Computed values

formula  symmetry  case  method  result  experiment
zinc-blende ZnS  F-43m  -  r2SCANh  computed E_gap 3.38 eV  band gap 3.68 eV (zincblende, 300 K)
TiSi₂O₆  C2/c, #15  Nb substitutional on Ti  r2SCAN with HSE06 band edges  no. of unpaired e⁻ (charge +1) 0.00; no. of unpaired e⁻ (charge 0) 1  -